First-principles data

Task: estimate the HSE06 result for InTaO$_4$ in I4$_1$/a, #88.
Answer: lowest optical-branch frequency at the BZ center (negative for an imaginary mode) -47.79 cm⁻¹

Task: estimate the a dielectric-dependent hybrid with spin–orbit coupling result for the interface of K$_{0.5}$Ag$_{0.5}$NbO$_3$ with KTaO$_3$, (001) orientation, at the in-plane lattice constant of KTaO$_3$.
Answer: valence band offset E$_v$(K$_{0.5}$Ag$_{0.5}$NbO$_3$) − E$_v$(KTaO$_3$) 0.463 eV, calculated E$_g$(K$_{0.5}$Ag$_{0.5}$NbO$_3$) 2.712 eV and calculated E$_g$(KTaO$_3$) 3.775 eV

Task: estimate the r²SCAN+rVV10 result for Tm$_2$GeAt$_2$ in P$\bar{3}$m1, #164 (remark: 4f levels left out).
Answer: energy above the ground-state hull 0.0 meV/atom, density 8.47 g/cm³ and spin-orbit-corrected formation energy per atom -1.157 eV/atom

Task: estimate the r2SCAN result for ZnGeAs2 in R3m.
Answer: wavelength of the reflectance dip 690 nm and reflectivity at the dip 31 %

Task: estimate the r²SCAN+U result for LiCrW$_2$O$_8$ in C2/c, #15.
Answer: W rms displacement from equilibrium along a, ⟨u_a²⟩^(1/2), at 298 K 0.062 Å, root mean square displacement (RMSD) of W along the crystallographic b axis at 298 K 0.058 Å, u$_{rms}$,∥c(W, 298 K) 0.052 Å, O rms displacement from equilibrium along a, ⟨u_a²⟩^(1/2), at 298 K 0.075 Å, root mean square displacement (RMSD) of O along the crystallographic b axis at 298 K 0.077 Å and u$_{rms}$,∥c(O, 298 K) 0.073 Å

Task: estimate the r²SCAN+rVV10 shifted to the HSE06 gap result for Ca$_5$P$_3$ in Pnma, #62.
Answer: refractive index at 589 nm for light polarized along a 2.82, refractive index n along [010] at λ = 589 nm 3.25 and c-axis refractive index at 589 nm 2.94

Task: estimate the r2SCAN result for eta-Ti$_4$Zn$_2$N.
Answer: minimum Ti–N interatomic distance 2.14 Å and minimum Ti–Zn interatomic distance 2.53 Å

In experiments on SrNb2O6 (monoclinic, P21/c), the density is 5.11 g/cm³ (298 K).
Q: What does r2SCAN give for SrNb$_2$O$_6$ in C2/m, #12?
A: The energy above the ground-state hull is 23 meV/atom, the cohesion energy is 6.63 eV/atom and the density is 4.63 g/cm³.